Calculated properties

At the BLYP level, B4 U1 (space group P4/mbm, No. 127) (remark: in its own antiferromagnetic order) shows a total spin moment of 0.00 μB/formula unit.

According to DFT (PBEsol), MnCo2Ni4 (space group Cm) (remark: another spin order may be lower) has a total spin moment of 5.21 μB/formula unit.

According to r2SCAN meta-GGA, Cr1 Mg1 N4 Zr2 (space group I4/mmm, No. 139) has a total spin moment of 2.97 μB/formula unit.

According to r2SCAN+rVV10, K2 O8 P2 Zr1 (space group P-3, No. 147) has a total spin moment of 0.00 μB/formula unit.

At the r2SCAN meta-GGA level, quaternary Heusler VFeCoAl (space group F-43m, No. 216) shows a total spin moment of 0.00 μB/formula unit.

At the r2SCAN+rVV10 level, LiF·H2O (space group P2) shows a total spin moment of 0.00 μB/formula unit.

According to HSE06 hybrid DFT, Fe2 Ta1 Zr1 (space group P4/mmm, No. 123) (remark: other calculations of this phase find no net moment) has a total spin moment of 3.13 μB/formula unit.

According to HSEsol, D03 Fe3Ga has a total spin moment of 8.75 μB/formula unit.

According to r2SCAN meta-GGA, O3 Pd1 Yb1 (space group Cmcm, No. 63) has a total spin moment of 0.00 μB/formula unit.

At the r2SCAN+rVV10 level, Ge1 Pd1 S1 (space group Pmn2_1, No. 31) shows a total spin moment of 0.00 μB/formula unit.

According to r2SCAN+rVV10, CsSc2S3 (space group P-3m1) has a total spin moment of 0.00 μB/formula unit.

According to r2SCAN meta-GGA, Mn1 Ni4 V1 (space group C2/m, No. 12) has a total spin moment of 2.54 μB/formula unit.

At the r2SCAN meta-GGA level, Co6 Li1 P4 (space group P-6m2, No. 187) shows a total spin moment of 0.00 μB/formula unit.

At the r2SCAN meta-GGA level, Pt4 S3 Se1 (space group P-4m2, No. 115) shows a total spin moment of 0.00 μB/formula unit.

According to r2SCAN meta-GGA, Al1 O56 Y15 Zr16 (space group R-3m, No. 166) has a total spin moment of 0.00 μB/formula unit.

According to r2SCAN+rVV10, Bi4O4Se3 (space group P4/mmm) has a total spin moment of 0.00 μB/formula unit.

At the r2SCAN meta-GGA level, Ge1 Pt4 (space group Cmmm, No. 65) shows a total spin moment of 0.00 μB/formula unit.

According to r2SCAN+rVV10, triclinic CuWO4 (remark: in its own antiferromagnetic order) has a total spin moment of 0.00 μB/formula unit.

According to r2SCAN meta-GGA, Ga1 Ru3 Y2 (space group R-3m, No. 166) (remark: the magnetic order is undecided) has a total spin moment of 1.99 μB/formula unit.

At the r2SCAN+rVV10 level, NaOH·H2O (space group P2, No. 3) shows a total spin moment of 0.00 μB/formula unit.

According to r2SCAN meta-GGA, Co1 Ti1 Y1 (space group P4/nmm, No. 129) has a total spin moment of 0.00 μB/formula unit.

According to r2SCAN+rVV10, Hg1 Se4 (space group P3_121, No. 152) has a total spin moment of 0.00 μB/formula unit.

According to r2SCAN+rVV10, K1 Si1 Te2 (space group P4_2/n, No. 86) has a total spin moment of 0.00 μB/formula unit.

According to r2SCAN+rVV10, Ba1 F3 Nb1 O2 (space group P4/nmm, No. 129) has a total spin moment of 0.00 μB/formula unit.

According to r2SCAN meta-GGA, C1 Hf1 Zr1 (space group C2/m, No. 12) has a total spin moment of 0.00 μB/formula unit.

At the r2SCAN+rVV10 level, CsK(OH)2·6H2O (space group Amm2, No. 38) shows a total spin moment of 0.00 μB/formula unit.

At the AM05 level, Co1 Fe1 Pd1 (space group P3m1, No. 156) (remark: another spin order may be lower) shows a total spin moment of 4.67 μB/formula unit.

At the r2SCAN meta-GGA level, Rb2LiYP2 (space group P-4m2) shows a total spin moment of 0.00 μB/formula unit.

According to r2SCAN meta-GGA, Au3 Cu1 Ti4 (space group Pmmn, No. 59) has a total spin moment of 0.00 μB/formula unit.

At the HSE06 hybrid DFT level, Ba2 S2 Se2 Zr1 (space group I4/mmm, No. 139) shows a total spin moment of 0.00 μB/formula unit.

According to HSE06 hybrid DFT, MgInVCl6 (space group P312) (remark: another spin order may be lower) has a total spin moment of 2.00 μB/formula unit.

According to r2SCAN0, Nb2 Ni1 O6 (space group Pbcn, No. 60) has a total spin moment of 2.00 μB/formula unit.